- half-Heusler HfIrBi: DFT-LDA bulk modulus 161 GPa
- calcium cadmium telluride CaCd4Te5 (space group I-4m2, tetragonal): r²SCAN+rVV10 bulk modulus 38 GPa
- silver tungsten oxide Ag2W2O7 (space group P-1, triclinic): r²SCAN bulk modulus 66 GPa
- Fe6In2B (space group P-62m): GGA-PBEsol bulk modulus 135 GPa
- Ca2IrPd3Ga4 intermetallic (space group P-4m2, tetragonal): r²SCAN bulk modulus 104 GPa
- cesium lead tantalum chloride Cs2PbTa6Cl18 (space group R-3, rhombohedral): r²SCAN bulk modulus 22 GPa
- Hf5TaC6 (space group C2/m): r²SCAN bulk modulus 262 GPa
- lead copper oxide PbCu2O2 (space group C2/c, monoclinic): r²SCAN+U bulk modulus 57 GPa
- Sc2Mg2Cu3 intermetallic (space group R-3m, rhombohedral): r²SCAN bulk modulus 70 GPa
- beta-Cr2P2O7: r²SCAN+U bulk modulus 97 GPa
- Hf2PtZn intermetallic (space group Amm2, orthorhombic): r²SCAN bulk modulus 154 GPa
- zirconium palladium arsenide ZrPd7As2 (space group I4/mmm, tetragonal): r²SCAN bulk modulus 160 GPa
- B3 BeTe: r²SCAN bulk modulus 59 GPa [expt.: bulk modulus = 66.8 GPa]
- CuPt-type PtAg: r²SCAN bulk modulus 182 GPa
- C15 GdMg2: r²SCAN bulk modulus 42 GPa
- PtAu3Zn8 (space group Fmmm): r²SCAN bulk modulus 73 GPa
- lanthanum palladium phosphide LaPd2P (space group Cmmm, orthorhombic): MACE-MPA-0 (machine-learned potential) bulk modulus 105 GPa
- YVFe11 intermetallic (space group Imm2, orthorhombic): r²SCAN bulk modulus 144 GPa
- BaCrAsO6 (space group P312): r²SCAN+U bulk modulus 110 GPa
- barium palladium arsenide BaPd2As2 (space group P4/mmm, tetragonal): r²SCAN+rVV10 bulk modulus 63 GPa
- palladium platinum boride Pd4Pt2B (space group Fddd, orthorhombic): r²SCAN bulk modulus 195 GPa
- IrCu3 intermetallic (space group P4/nmm, tetragonal): r²SCAN bulk modulus 198 GPa
- W19MoSi4 (space group P4mm): r²SCAN bulk modulus 298 GPa
- manganese iron germanide MnFe2Ge3 (space group Cmmm, orthorhombic): r²SCAN bulk modulus 108 GPa
- MgFe4Al8 intermetallic (space group I4/mmm, tetragonal): r²SCAN bulk modulus 108 GPa
- barium chromium nitride Ba2CrN3 (space group P-1, triclinic): r²SCAN bulk modulus 81 GPa
- Zr2Co2In intermetallic (space group Cmmm, orthorhombic): r²SCAN bulk modulus 115 GPa
- InAsSe (space group Pm, monoclinic): r²SCAN+rVV10 bulk modulus 23 GPa
- ordered Ga0.625Al0.375Se0.625S0.375 (space group P3m1, trigonal): PET-OMat-S+D3(BJ) (machine-learned potential) bulk modulus 32 GPa
- wolframite-type GaTaO4 (space group P2/c, monoclinic): r²SCAN bulk modulus 224 GPa
- cobalt iron rhodium sulfide CoFeRhS4 (space group P4122, tetragonal): r²SCAN bulk modulus 86 GPa
- CdHg4Se5 (space group I-4): PET-OMAD-S (machine-learned potential) bulk modulus 50 GPa